{"formula": "K2CuBr5", "sg": "I4mm", "xc": "r2SCAN+rVV10", "average Bader charge of K [e]": 0.86, "average Bader charge of Cu [e]": 0.77, "average Bader charge of Br [e]": -0.50}
{"formula": "La4O3N2", "sg": "C2/m", "xc": "DFT-r2SCAN", "average Bader charge of La [e]": 1.93, "average Bader charge of O [e]": -1.43, "average Bader charge of N [e]": -1.72}
{"formula": "Sc3Te", "sg": "P21/m", "xc": "DFT-r2SCAN", "average Bader charge of Sc [e]": 0.56, "average Bader charge of Te [e]": -1.68}
{"formula": "Nb5Ga2Sn", "sg": "Fmmm", "xc": "DFT-r2SCAN", "average Bader charge of Nb [e]": 0.58, "average Bader charge of Ga [e]": -0.95, "average Bader charge of Sn [e]": -0.99}
{"formula": "YCu2AlGe", "sg": "I4mm", "xc": "DFT-r2SCAN", "average Bader charge of Y [e]": 1.69, "average Bader charge of Cu [e]": -0.83, "average Bader charge of Al [e]": 1.18, "average Bader charge of Ge [e]": -1.20}
{"formula": "NaBaB9O15", "sg": "R3c", "xc": "DFT-r2SCAN", "average Bader charge of Na [e]": 0.90, "average Bader charge of Ba [e]": 1.74, "average Bader charge of B [e]": 2.43, "average Bader charge of O [e]": -1.64}
{"formula": "TiPd9Zn2", "sg": "P4/mmm", "xc": "DFT-r2SCAN", "average Bader charge of Ti [e]": 1.61, "average Bader charge of Pd [e]": -0.30, "average Bader charge of Zn [e]": 0.55}
{"formula": "Sr3ZrSi2O9", "sg": "P2_1/c", "xc": "DFT-r2SCAN", "average Bader charge of Sr [e]": 1.65, "average Bader charge of Zr [e]": 2.68, "average Bader charge of Si [e]": 3.31, "average Bader charge of O [e]": -1.58}
{"formula": "Dy2Ti3Si4", "sg": "P4_12_12", "xc": "DFT-r2SCAN", "average Bader charge of Dy [e]": 1.42, "average Bader charge of Ti [e]": 1.21, "average Bader charge of Si [e]": -1.62}
{"formula": "La6Sn2CN", "sg": "Fm-3m", "xc": "DFT-r2SCAN", "average Bader charge of La [e]": 1.32, "average Bader charge of Sn [e]": -2.02, "average Bader charge of C [e]": -2.05, "average Bader charge of N [e]": -1.85}
{"formula": "CaAg4ZnIn2", "sg": "R-3m", "xc": "DFT-r2SCAN", "average Bader charge of Ca [e]": 1.40, "average Bader charge of Ag [e]": -0.48, "average Bader charge of Zn [e]": 0.28, "average Bader charge of In [e]": 0.11}
{"formula": "YCr2MoO6", "sg": "R3", "xc": "r2SCAN+U", "average Bader charge of Y [e]": 2.24, "average Bader charge of Cr [e]": 1.85, "average Bader charge of Mo [e]": 1.95, "average Bader charge of O [e]": -1.32}